First-principles data

1. Pb4Sn2Mg2Te7S (No. 1): r²SCAN effective mass of electrons 0.25 m0
2. Ag4ZnGa3 (Immm): r²SCAN calculated band gap 0.00 eV
3. MoF3 (No. 167): r²SCAN highest magnetic moment on any atom 1.68 μ_B, J_s 0.00 T, magnetic energy difference ΔE = E_other − E_FM (lowest-energy other order) -40 meV per magnetic atom; vs experiment: ordered moment = 3 μB (distorted ReO3 type, for Mo)
4. RbPu2F7 (No. 65): r²SCAN effective mass of electrons 15.00 m0
5. Ca2MgPt3Al4 (No. 115): r²SCAN Drude plasma energy ħΩ_p 5.02 eV, √⟨v_F²⟩ 6.17 ×10⁵ m/s, electrical resistivity times electron MFP 12.4 ×10⁻¹⁶ Ω m², ω_p,min 3.26 eV, largest intraband plasma frequency 5.70 eV, ρ_0λ along the best axis 9.56 ×10⁻¹⁶ Ω m²
6. stillwellite-type CaBPO5, electrons as charge carriers: r2SCAN + SOC thermopower at 900 K for a doping level of 1e+18 cm⁻³ -555 μV K⁻¹, thermopower at 900 K for a doping level of 1e+19 cm⁻³ -358 μV K⁻¹, thermopower at 900 K for a doping level of 1e+20 cm⁻³ -172 μV K⁻¹
7. ScAlO3 perovskite, oxygen interstitial: r2SCAN with HSE06 band edges (remark: further charges may be stable) unpaired electron count at charge +1 1, unpaired electron count at charge 0 0.00, unpaired electron count at charge -2 0.00
8. Tl2ZnBr3Cl (No. 11): r2SCAN+rVV10 shifted to the HSE06 gap RI (long-wavelength limit) 2.04, optical dielectric constant 4.18, n at 589 nm 2.12, static electronic birefringence 0.080, birefringence at 589 nm 0.091, V_d 20
9. Y3Ni2Ge4 (C2/m): r²SCAN ρ × λ (worst axis) 44.6 ×10⁻¹⁶ Ω m²
10. La2MgTiO6 (C2/m): r²SCAN bulk modulus divided by modulus of rigidity 1.90, speed of longitudinal sound waves 6.73 km/s, transverse elastic wave velocity v_t 3.74 km/s, Debye velocity 4.17 km/s, θ_D 540 K, glass limit of κ_lat 1.5 W m⁻¹ K⁻¹
11. Sn (110) (I41/amd) deposited on BaZrN2 (001) (P4/nmm): r2SCAN+rVV10 with HSE06 band edges (remark: this method failed a lab check: a barrier's change between two metals on one substrate) electron Schottky barrier 0.122 eV, hole Schottky barrier 1.86 eV
12. MgLuNO (No. 123): GGA-PBEsol directionally averaged hole effective mass (harmonic mean) 0.234 m0, G_VRH 130.3 GPa, isotropic Young's modulus in the Voigt–Reuss–Hill (VRH) scheme 310.1 GPa, c11 325.1 GPa, c12 65.33 GPa
13. Ba3Rh(CN)3 (No. 176): r²SCAN bulk modulus divided by modulus of rigidity 2.40, speed of longitudinal sound waves 4.23 km/s, transverse elastic wave velocity v_t 2.19 km/s, Debye velocity 2.45 km/s, θ_D 262 K, glass limit of κ_lat 0.62 W m⁻¹ K⁻¹
14. Ta2NbSi (No. 40), +0.5% biaxial strain in the (010) plane: GGA-PBEsol N(E) within ~0.2 eV of E_F 1.098 states/eV per atom, E(ε) − E(0) 0.756 meV/atom, average of the two in-plane principal stresses (tension taken as positive) 1.517 GPa
15. SrZnO2 (No. 152): GGA-PBEsol directionally averaged hole effective mass (harmonic mean) 2.769 m0, G_VRH 30.51 GPa, isotropic Young's modulus in the Voigt–Reuss–Hill (VRH) scheme 83.14 GPa, c11 148.5 GPa, c12 94.52 GPa
16. ZrRuGa5 (No. 123): r²SCAN λ_dip (reflectance) 520 nm, reflectance at the dip 44 %